DFT results

At the r²SCAN level, VCuCl2F (C2/m, monoclinic) shows a net magnetic moment of 0.00 μB/formula unit.
At the r²SCAN level, La6RhIn2 intermetallic (P-62m, hexagonal) shows a total magnetic moment per formula unit of 0.00 μB.
According to r²SCAN, BaBe3O4 (barium beryllium oxide) (P-62c, hexagonal) has a magnetic moment of 0.00 μB per formula unit.
At the r²SCAN level, MnFeB (manganese iron boride) (C2/m, monoclinic) shows a magnetic moment of 0.00 μB per formula unit.
At the r²SCAN+rVV10 level, magnesium telluride (MgTe) (R3m, rhombohedral) shows a net moment of 0.00 μB/formula unit.
At the r²SCAN level, Li5Ni4AlTi2O12 (C2, monoclinic) shows a magnetic moment per formula unit of 4.00 μB.
At the AM05 level, MnFeCo3Ni3 intermetallic (Pmmm, orthorhombic) (remark: another spin order may be lower) shows a magnetic moment per formula unit of 8.59 μB.
At the r²SCAN level, Zn2Ni3SbO8 (R-3m, rhombohedral) shows a total spin moment of 0.00 μB/formula unit.
According to r²SCAN, Zr4NbAl3 intermetallic (I4/mcm, tetragonal) has a magnetic moment per formula unit of 0.00 μB.
According to r²SCAN+rVV10, AgGa4P3Se2 (P-4m2) has a net moment per formula unit of 0.00 μB.
At the r²SCAN+U level, spinel mercury chromite shows a total magnetic moment of 6.00 μB per formula unit.
At the r²SCAN+rVV10 level, NaY2Ru (Fm-3m) shows a net magnetic moment of 0.00 μB per formula unit.
At the PBE+U level, TlNiTi3O8 (Cm) shows a total spin moment per formula unit of 0.00 μB.
According to r²SCAN, LaRu3Pb2 intermetallic (P6/mmm, hexagonal) (remark: another spin order may be lower) has a total spin moment of 1.45 μB per formula unit.
According to GAM, orthorhombic MnCoSi (Pnma, orthorhombic) has a magnetic moment of 3.86 μB per formula unit.
According to rVV10, ErSeBr (Pmmn, orthorhombic) (remark: not the ground state) has a total spin moment of 2.97 μB/formula unit.
At the r²SCAN+rVV10 level, GeSiC2 (P-4m2, tetragonal) shows a net magnetic moment of 0.00 μB per formula unit.
According to r²SCAN, SrSc2O2 (P4/mmm) (remark: the magnetic order is undecided) has a total spin moment of 0.01 μB per formula unit.
At the r²SCAN+rVV10 level, CsLiS (Cmce) shows a net magnetic moment per f.u. of 0.00 μ_B.
According to r²SCAN, CoMnFeCrN4 (P3m1, trigonal) (remark: the magnetic order is undecided) has a net magnetic moment per f.u. of 0.00 μ_B.
According to r²SCAN, YCo4Si (yttrium cobalt silicide) (P-6m2, hexagonal) has a total spin moment of 5.57 μB/formula unit.
At the r²SCAN+U+rVV10 level, Cs2CrCl6 (cesium chromium chloride) (I4/mmm, tetragonal) (remark: the magnetic order is undecided) shows a magnetic moment of 0.00 μB/formula unit.
At the r²SCAN level, YAgO2 (yttrium silver oxide) (R-3m, rhombohedral) shows a net moment of 0.00 μB/formula unit.
According to revPBE+D3, gadolinium gallium garnet (GGG) (remark: in its own antiferromagnetic order) has a total spin moment per formula unit of 0.00 μB.